With DFT-HSE06, we obtain for trigonal indium aluminum tungsten oxide (InAlWO6) (space group P-31c, No. 163) (+1% biaxial strain in the (0001) plane) a calculated band gap of 3.97 eV.

With QSGW with the vertex, we obtain for zinc-blende AlAs (space group F-43m) (on the r2SCAN structure) a calculated band gap of 2.53 eV. Experiment gives it a band gap of 2.16 eV (approximate).